Calculated properties

Compound & Space group & Method & Remark & Result \\
\hline
Rb3NbTeS3 & P1 & r2SCAN+rVV10 & - & volume of the conventional unit cell 1094 Å³; number of atoms in the cell 32 \\
TiAg$_6$Al$_5$ & No. 65 & DFT (r2SCAN) & - & volume of the conventional unit cell 394.8 Å³; number of atoms in the cell 24 \\
Li$_2$NiCo$_3$O$_8$ & No. 160 & MACE-MPA-0 (machine-learned potential) & - & volume of the conventional unit cell (hexagonal axes, 42 atoms) 400.2 Å³ \\
CeBS$_3$ & No. 33 & DFT (r2SCAN) & - & volume of the conventional unit cell (Z = 4) 415.8 Å³; volume per atom 20.79 Å³ \\
LaOs$_3$B$_2$ & No. 191 & DFT (r2SCAN) & - & volume of the conventional unit cell 82.92 Å³; number of formula units Z 1; volume per atom 13.82 Å³ \\
Cu$_3$Ga$_2$ & No. 12 & DFT (r2SCAN) & - & volume of the conventional unit cell (10 atoms) 128.1 Å³; volume per atom 12.81 Å³ \\
ordered YSc$_{0.5}$In$_{0.5}$N$_2$ & No. 123 & MACE-MPA-0 (machine-learned potential) & - & volume of the conventional unit cell (8 atoms) 108.7 Å³ \\
TlAlTe$_2$ & No. 122 & DFT (r2SCAN) & - & volume of the conventional unit cell 560.2 Å³; number of atoms in the cell 16 \\
LaRh & No. 63 & r2SCAN0 & - & volume of the conventional unit cell 188.1 Å³; number of formula units Z 4 \\
CsNa$_2$Ba$_2$H$_7$ & No. 139 & HSEsol & - & volume of the conventional unit cell (Z = 2) 438.2 Å³ \\
Ta$_4$WC$_5$ & No. 166 & DFT (PBE) & - & volume of the conventional unit cell (hexagonal axes) 332.3 Å³; number of atoms in the cell 30 \\
Ba$_2$PtO$_4$ & No. 65 & MACE-MPA-0 (machine-learned potential) & - & volume of the conventional unit cell 282.1 Å³; number of formula units Z 2; volume per atom 20.15 Å³ \\
SnSi3C4 & Amm2 & DFT (r2SCAN) & - & volume of the conventional unit cell 187.1 Å³; number of atoms in the cell 16 \\
Ga$_3$Al$_2$PSb$_4$ & No. 160 & HISS & - & volume of the conventional unit cell (hexagonal axes) 806.8 Å³; number of formula units Z 3 \\
Mn12Ge2SnSi & Fm-3 & r2SCAN+rVV10 & - & volume of the conventional unit cell 957.7 Å³; number of formula units Z 4 \\
Ba$_3$SiS & No. 221 & r2SCAN+rVV10 & - & volume of the conventional unit cell (Z = 1) 206.1 Å³; volume per atom 41.22 Å³ \\
TlAs$_4$O$_6$F & No. 1 & rev-vdW-DF2 & - & volume of the conventional unit cell (Z = 1) 217.2 Å³ \\
K2PbW2O8 & R-3m & PET-MAD-S 1.6 (machine-learned potential) & - & volume of the conventional unit cell (hexagonal axes) 654.0 Å³; number of atoms in the cell 39; volume per atom 16.77 Å³ \\
Cd$_3$Pb$_3$Se$_2$Te$_4$ & No. 156 & DFT (PBE) & - & volume of the conventional unit cell 474.3 Å³; number of formula units Z 1 \\
Ir & - & DFT (r2SCAN) & - & volume of the conventional unit cell 57.15 Å³; number of atoms in the cell 4 \\
Ca$_2$Mo$_3$O$_8$ & No. 186 & hybrid DFT (HSE06) & - & volume of the conventional unit cell (Z = 2) 324.0 Å³ \\
Ba2AuIn4Ga3 & P-4m2 & DFT (r2SCAN) & - & volume of the conventional unit cell (Z = 1) 262.8 Å³; volume per atom 26.28 Å³ \\
Ta$_3$WB$_3$ & No. 160 & DFT (PBEsol) & - & volume of the conventional unit cell (hexagonal axes, 21 atoms) 266.7 Å³ \\
Cs$_3$MoSe$_3$ & No. 12 & r2SCAN+rVV10 & - & volume of the conventional unit cell (Z = 4) 1074 Å³ \\
CaCuSbS3 & Pmn21 & r2SCAN+rVV10 & - & volume of the conventional unit cell 515.3 Å³; number of formula units Z 4; volume per atom 21.47 Å³ \\
Ga$_3$N$_2$Sb & No. 119 & DFT (PBEsol) & - & volume of the conventional unit cell 194.4 Å³; number of atoms in the cell 12 \\
Pd$_2$InBi$_2$ & No. 123 & DFT (r2SCAN) & - & volume of the conventional unit cell 222.6 Å³; number of atoms in the cell 10 \\
Cu$_2$ZnSiSeS$_3$ & No. 1 & r2SCAN+rVV10 & - & volume of the conventional unit cell (Z = 1) 147.6 Å³ \\
CoNi$_2$MgC & No. 123 & OFR2 & - & volume of the conventional unit cell (Z = 1) 53.25 Å³; volume per atom 10.65 Å³ \\
Pt$_2$Al$_3$ & No. 164 & DFT (r2SCAN) & - & volume of the conventional unit cell (Z = 1) 79.55 Å³; volume per atom 15.91 Å³ \\
Sr$_2$OsRuFe$_2$Si$_4$ & No. 21 & DFT (r2SCAN) & not the ground state & volume of the conventional unit cell (Z = 2) 353.0 Å³ \\
Cu$_2$ZnSnSe$_4$ & No. 121 & HISS & - & volume of the conventional unit cell 369.7 Å³; number of atoms in the cell 16 \\